LaCo₂BC [Cmcm] by r²SCAN → distance to the convex hull 367 meV/atom, cohesive energy (E_coh) 5.41 eV atom⁻¹, Fermi-level density of states 0.60 per eV per atom, bare Sommerfeld coefficient 7.10 mJ/(mol K²), ρ_calc 7.24 g cm⁻³
RhCuGa2 [I-4m2] by r²SCAN → distance to the convex hull 55 meV/atom, cohesive energy (E_coh) 4.16 eV atom⁻¹, Fermi-level density of states 0.23 per eV per atom, bare Sommerfeld coefficient 2.12 mJ/(mol K²), ρ_calc 9.45 g cm⁻³
MgGaSnS₄ [Imma] by r²SCAN → distance to the convex hull 94 meV/atom, cohesive energy (E_coh) 3.67 eV atom⁻¹, Fermi-level density of states 0.24 per eV per atom, bare Sommerfeld coefficient 3.92 mJ/(mol K²), ρ_calc 3.82 g cm⁻³, SOC-corrected formation energy -0.859 eV atom⁻¹
PuPdPH [P-6m2] by r²SCAN → distance to the convex hull 0.0 meV/atom, cohesive energy (E_coh) 4.17 eV atom⁻¹, Fermi-level density of states 0.75 per eV per atom, bare Sommerfeld coefficient 7.08 mJ/(mol K²), ρ_calc 10.56 g cm⁻³, SOC-corrected formation energy -0.896 eV atom⁻¹
MgZr2Cu3 [P-3m1] by r²SCAN → distance to the convex hull 35 meV/atom, cohesive energy (E_coh) 4.27 eV atom⁻¹, Fermi-level density of states 0.53 per eV per atom, bare Sommerfeld coefficient 7.50 mJ/(mol K²), ρ_calc 6.66 g cm⁻³
La₂Ru [Pnma] by r²SCAN → distance to the convex hull 37 meV/atom, cohesive energy (E_coh) 5.00 eV atom⁻¹, Fermi-level density of states 0.44 per eV per atom, bare Sommerfeld coefficient 3.09 mJ/(mol K²), ρ_calc 6.55 g cm⁻³
RbMnBeAs₂ [I-4m2] by r²SCAN → distance to the convex hull 28 meV/atom, cohesive energy (E_coh) 3.20 eV atom⁻¹, Fermi-level density of states 0.28 per eV per atom, bare Sommerfeld coefficient 3.35 mJ/(mol K²), ρ_calc 4.33 g cm⁻³
Co₇Ni [Fm-3m] by r²SCAN → distance to the convex hull 17 meV/atom, cohesive energy (E_coh) 4.71 eV atom⁻¹, Fermi-level density of states 0.77 per eV per atom, bare Sommerfeld coefficient 14.56 mJ/(mol K²), ρ_calc 9.09 g cm⁻³
Ni₃Cu₃Zn₂B [P-62m] by r²SCAN → distance to the convex hull 50 meV/atom, cohesive energy (E_coh) 4.00 eV atom⁻¹, Fermi-level density of states 0.39 per eV per atom, bare Sommerfeld coefficient 8.37 mJ/(mol K²), ρ_calc 8.65 g cm⁻³
ZnGa₄ [P-42₁c] by r²SCAN → distance to the convex hull 135 meV/atom, cohesive energy (E_coh) 2.43 eV atom⁻¹, Fermi-level density of states 0.35 per eV per atom, bare Sommerfeld coefficient 4.15 mJ/(mol K²), ρ_calc 6.40 g cm⁻³
Y2MoCoSi2C [Cm] by r²SCAN → distance to the convex hull 52 meV/atom, cohesive energy (E_coh) 5.70 eV atom⁻¹, Fermi-level density of states 0.62 per eV per atom, bare Sommerfeld coefficient 10.15 mJ/(mol K²), ρ_calc 5.75 g cm⁻³
RhPt₃Zn [Cmcm] by r²SCAN → distance to the convex hull 26 meV/atom, cohesive energy (E_coh) 5.06 eV atom⁻¹, Fermi-level density of states 0.84 per eV per atom, bare Sommerfeld coefficient 9.95 mJ/(mol K²), ρ_calc 17.17 g cm⁻³, SOC-corrected formation energy -0.254 eV atom⁻¹
Cu₂CrTi₃(PO₄)₆ [R3] by r²SCAN+U → distance to the convex hull 13 meV/atom, Fermi-level density of states 0.30 per eV per atom, bare Sommerfeld coefficient 25.6 mJ/(mol K²), ρ_calc 3.39 g cm⁻³
Sc2ZrCo2 [C2/c] by r²SCAN → distance to the convex hull 151 meV/atom, cohesive energy (E_coh) 4.76 eV atom⁻¹, Fermi-level density of states 0.80 per eV per atom, bare Sommerfeld coefficient 9.40 mJ/(mol K²), ρ_calc 5.58 g cm⁻³
YCoSn₂ [Cmcm] by r²SCAN → distance to the convex hull 77 meV/atom, cohesive energy (E_coh) 4.24 eV atom⁻¹, Fermi-level density of states 0.40 per eV per atom, bare Sommerfeld coefficient 3.80 mJ/(mol K²), ρ_calc 7.72 g cm⁻³, SOC-corrected formation energy -0.402 eV atom⁻¹
La2Al2Si [Cmcm] by r²SCAN → distance to the convex hull 3 meV/atom, cohesive energy (E_coh) 4.61 eV atom⁻¹, Fermi-level density of states 0.40 per eV per atom, bare Sommerfeld coefficient 4.70 mJ/(mol K²), ρ_calc 4.67 g cm⁻³
V3Mn2Fe [P4/mmm] by r²SCAN → distance to the convex hull 9 meV/atom, cohesive energy (E_coh) 4.37 eV atom⁻¹, Fermi-level density of states 0.52 per eV per atom, bare Sommerfeld coefficient 7.32 mJ/(mol K²), ρ_calc 6.65 g cm⁻³
Y₂Co₂NiB₆ [Cmmm] by r²SCAN → distance to the convex hull 25 meV/atom, cohesive energy (E_coh) 5.97 eV atom⁻¹, Fermi-level density of states 0.33 per eV per atom, bare Sommerfeld coefficient 8.6 mJ/(mol K²), ρ_calc 6.10 g cm⁻³
TiTaMo [P3m1] by r²SCAN → distance to the convex hull 40 meV/atom, cohesive energy (E_coh) 6.18 eV atom⁻¹, Fermi-level density of states 1.02 per eV per atom, bare Sommerfeld coefficient 7.20 mJ/(mol K²), ρ_calc 10.75 g cm⁻³, SOC-corrected formation energy -0.095 eV atom⁻¹
Ba₂AgGa₄Sn₃ [P-4m2] by r²SCAN → distance to the convex hull 64 meV/atom, cohesive energy (E_coh) 3.22 eV atom⁻¹, Fermi-level density of states 0.43 per eV per atom, bare Sommerfeld coefficient 10.2 mJ/(mol K²), ρ_calc 6.46 g cm⁻³, SOC-corrected formation energy -0.412 eV atom⁻¹
TaPtGa [P6₃/mmc] by r²SCAN → distance to the convex hull 131 meV/atom, cohesive energy (E_coh) 6.05 eV atom⁻¹, Fermi-level density of states 0.62 per eV per atom, bare Sommerfeld coefficient 4.35 mJ/(mol K²), ρ_calc 15.69 g cm⁻³, SOC-corrected formation energy -0.554 eV atom⁻¹
LaMgRhSi₂ [I-4m2] by r²SCAN → distance to the convex hull 49 meV/atom, cohesive energy (E_coh) 4.86 eV atom⁻¹, Fermi-level density of states 0.35 per eV per atom, bare Sommerfeld coefficient 4.10 mJ/(mol K²), ρ_calc 5.68 g cm⁻³
CrAu₃ [Pm-3m] by r²SCAN → distance to the convex hull 31 meV/atom, cohesive energy (E_coh) 3.50 eV atom⁻¹, Fermi-level density of states 0.32 per eV per atom, bare Sommerfeld coefficient 3.00 mJ/(mol K²), ρ_calc 15.61 g cm⁻³, SOC-corrected formation energy -0.071 eV atom⁻¹
MnAuTe₂ [P2₁/m] by r²SCAN+rVV10 → distance to the convex hull 108 meV/atom, cohesive energy (E_coh) 3.29 eV atom⁻¹, Fermi-level density of states 0.31 per eV per atom, bare Sommerfeld coefficient 2.92 mJ/(mol K²), ρ_calc 7.54 g cm⁻³, SOC-corrected formation energy -0.204 eV atom⁻¹